Q: What does r2SCAN meta-GGA give for cubic Cs₂RbInF₆ in Fm-3m?
A: The magnetization M is 0.00 μB per atom.